Simulation summary

Calculations on Lu₂SnTe (I4̄2d, no. 122) with OFR2 yield a directionally averaged hole effective mass (harmonic mean) of 0.523 m₀.
Calculations on LiBa₄Ga₅Se₁₂ (P4̄2₁c, no. 114) with r2SCAN0 yield a calculated bandgap energy of 3.9 eV.
With DFT-r2SCAN, we obtain for Sc₂ZrIn₃ (P4/mmm, no. 123) a DOS at the Fermi level of 0.58 per eV per atom.
Calculations on CrRh₃S₄ (P4̄3m, no. 215) with DFT-r2SCAN yield a maximum sulfur nuclear quadrupole resonance (NQR) frequency of 7.31 MHz.